First-principles data

Compound  Symmetry  Functional  Maximum principal index of refraction at λ = 1550 nm
TaCu3Se2S2  Cmm2, #35  r2SCAN with the gap of HSE06, with independent particles  2.60